1. PtRhSI5 (P-1): r2SCAN+rVV10 calculated density 6.61 g/cc, formation energy ΔEcp relative to the most competing phases 32 meV/atom, energy of cohesion 3.07 eV/atom